First-principles data

With PBEsol, we obtain for Hf2TiN3 in P-3m1 a lowest ω_opt(Γ) (< 0 if imaginary) of 113.9 cm^-1, a mean linear thermal expansivity at 300 K of 6.476 ×10⁻⁶ K⁻¹, a Gruneisen gamma at 300 K of 1.827, an isobaric heat capacity Cp at T = 300 K of 118.38 J/(mol K) and an entropy (298.15 K) of 119.16 J/(mol K).